At the B3LYP level, Zn₃As₂ [P4₂/nmc, no. 137] shows a volume of the unit cell (Z = 8) of 886.0 Å³.
According to PET-OMat-S (machine-learned potential), LuTaN2O [Pmc21] has a volume of the unit cell (Z = 2) of 126.0 Å³.